{"compound": "Rb5Cl2F3", "space_group": "C2/m", "method": "r²SCAN+SOC", "SOC-induced valence-band spin splitting [meV]": 0.00, "valence-band spin-splitting strength αv [eV Å]": 0.00, "energy separation of the spin-split conduction bands [meV]": 0.00, "linear spin-splitting coefficient of the conduction band [eV Å]": 0.00}
{"compound": "Pb2SnCl6", "space_group": "P42/mnm", "method": "r²SCAN+SOC", "SOC-induced valence-band spin splitting [meV]": 0.00, "valence-band spin-splitting strength αv [eV Å]": 0.00, "energy separation of the spin-split conduction bands [meV]": 0.00, "linear spin-splitting coefficient of the conduction band [eV Å]": 0.00}